Compound; Symmetry; Functional; Volume of the unit cell [Å³]; Number of atoms in the cell; Volume per atom [Å³]
Co2Al2SnSi; Imma; PBEsol; 353.5; 24; 14.73